First-principles data

Task: estimate the r2SCAN+rVV10 result for P4/nmm SnO(001) on I4/mmm BaO2(001).
Answer: work of separation 1.37 J/m², shortest distance across 1.98 Å and interface dipole 2.23 eV

Task: estimate the DFT-r2SCAN result for a neutral Zn vacancy (site 2 of 4) in ScHf3Zn8 in P3m1 (36-atom cell, from the pure elements).
Answer: defect formation energy 2.1 eV

Q: What does DFT-r2SCAN give for the N 1s core level of CuPN2 in I-42d (reference: TiN, in space group 225)?
A: The binding energy from the valence band top is 398.27 eV, the binding energy shift is 1.10 eV, the initial state part of the shift is -0.20 eV and the screening part of the shift is 1.30 eV.

Task: estimate the r2SCAN+rVV10 result for AgRh3Se8 in R-3.
Answer: energy of formation -0.4 eV/atom

Q: What does r2SCAN with HSE06 band edges give for antisite silver on the calcium sublattice (Ag_{Ca}) in CaAgP in P-62m (in the growth that favours it most)?
A: The formation energy with Fermi level in mid gap is 0.78 eV.

Task: estimate the r2SCAN+rVV10 result for KNbS4 in C2/c.
Answer: nearest neighbours (S–S) 2.06 Å, nearest neighbours (Nb–S) 2.39 Å and nearest neighbours (K–S) 3.17 Å

Q: What does r2SCAN+rVV10 give for Tl2PbNpS4 in P2/m?
A: The energy above hull is 9 meV/atom, the cohesive energy is 4.18 eV/atom, the density is 7.50 g/cm³ and the formation energy with spin-orbit coupling is -0.972 eV/atom.

Q: What does DFT-PBEsol give for the (111) surface of ErOs in Pm-3m?
A: The surface energy is 1.3 J/m2.

Task: estimate the DFT-r2SCAN result for La2CuS4 in P21/c (at 300 K).
Answer: frequency below which heat is carried in 100 nm grains (50%) 39 cm-1 and frequency below which heat is carried in 100 nm grains (90%) 202 cm-1

Task: estimate the r2SCAN with HSE06 band edges result for a gallium atom occupying a germanium lattice site (Ga_{Ge}) in celsian-type BaAl2Ge2O8 (site 8f at 0.14 0.07 0.89).
Answer: zero phonon line (electron capture at charge 0) 3.64 eV, relaxation energy (electron capture at charge 0) 1.66 eV, mean phonon energy (electron capture at charge 0) 56 meV, lower bound on the Huang Rhys factor (electron capture at charge 0) 29.7, classical barrier to nonradiative capture (electron capture at charge 0) 0.59 eV and emission peak if radiative (electron capture at charge 0) 1.98 eV

Q: What does r2SCAN+DMFT at 600 K with a fixed double counting, paramagnetic give for L12-ordered Fe3Pt?
A: The paramagnet's gap by DMFT is 0.0 eV and the lasting local moment by DMFT is 1.90 μB.

Q: What does DFT-r2SCAN give for Y3GaAl3P7 in R3m?
A: The mean electron mass is 1.45 m_e.

Q: What does DFT-r2SCAN give for Al2Hf5N3 in R-3m?
A: The volume is 15 Å³/atom.

Q: What does HSE06 with r2SCAN's spin-orbit shift give for CaFI on WSi2N4?
A: The theoretical lower sheet's gap is 2.73 eV and the theoretical upper sheet's gap is 5.25 eV.

Task: estimate the r2SCAN+rVV10 result for gallium sesquisulfide in I41md (at 600 K).
Answer: lattice thermal conductivity (a) 2.5 W/(m K), lattice thermal conductivity (b) 2.5 W/(m K) and lattice thermal conductivity (c) 2.1 W/(m K)

Task: estimate the DFT-r2SCAN result for Y5Rh2Cu in I4/mcm.
Answer: states at the Fermi level 0.64 per eV per atom

Q: What does DFT-r2SCAN give for Y4GaSbS9 in Aea2?
A: The mean Bader basin volume (Y) is 14.6 Å³, the mean Bader basin volume (Ga) is 12.0 Å³, the mean Bader basin volume (Sb) is 21.8 Å³ and the mean Bader basin volume (S) is 26.6 Å³.

Task: estimate the DFT-r2SCAN result for Zr2CoAs in P21/m (remark: metallic, and in good metals electrons carry most of the heat).
Answer: bulk over shear modulus 1.71, longitudinal sound speed 5.75 km/s, transverse sound speed 3.30 km/s, mean sound speed 3.66 km/s, Debye temperature 418 K and minimum lattice thermal conductivity 1.0 W/(m K)

Q: What does r2SCAN+rVV10 give for Sr11Bi10 in I4/mmm?
A: The net spin moment (with spin-orbit coupling) is 0.00 μB per formula unit.

Q: What does r2SCAN+rVV10 give for CuZn(OH)3Cl in P21/m?
A: The bulk over shear modulus is 1.95, the longitudinal sound speed is 4.60 km/s, the transverse sound speed is 2.54 km/s, the mean sound speed is 2.83 km/s, the Debye temperature is 380 K and the minimum lattice thermal conductivity is 1.1 W/(m K).

Task: estimate the DFT-r2SCAN result for Cs3LiHg2F9 in P-3m1.
Answer: nearest neighbours (Li–F) 2.15 Å, nearest neighbours (Hg–F) 2.21 Å and nearest neighbours (Cs–F) 3.10 Å

Q: What does DFT-r2SCAN give for TiCoIr2 in P4/mmm?
A: The net moment is 0.0 μB/atom.

Task: estimate the a dielectric-dependent hybrid + spin-orbit coupling result for the interface of K0.5Na0.5TaO3 with barium stannate (substrate: PrScO3(001)) (remark: this method failed a lab check: barrier for electrons).
Answer: electron barrier from the first layer into the second -0.568 eV

Q: What does r2SCAN+U give for CdFe2F6 in P42/mnm?
A: The volume is 13 Å³/atom.